orthorhombic HfTaN (space group Cmmm) by r²SCAN-L => formation energy -1.08 eV per atom
tetragonal AgAlSiSe₄ (space group I4̄) by PBEsol+D3(BJ) (remark: doubtful: it includes the strain energy of another functional's geometry) => formation energy -0.43 eV per atom
orthorhombic ordered YIn₀.₅Ga₀.₅N₂ (space group Amm2) by HSE06 => formation energy -0.76 eV per atom
rhombohedral NbMo₆ (space group R3̄m) by r2SCAN => formation energy -0.05 eV per atom